Computed values

When orthorhombic Al4 Mg1 Mn2 Ni1 (space group Pmmm) is calculated with PBE (remark: another spin order may be lower), the net magnetic moment is 4.45 μB per formula unit.
We ran r²SCAN on tetragonal Co1 Pd5 Te1 (space group P4/mmm) and found that its net magnetic moment is 0.00 μB per formula unit.
We ran revTPSS on Heusler Ni2HfAl and found that its net magnetic moment is 0.00 μB per formula unit.
When orthorhombic Gd1 Mn2 O5 (space group Pbam) is calculated with r²SCAN, the net magnetic moment is 0.00 μB per formula unit.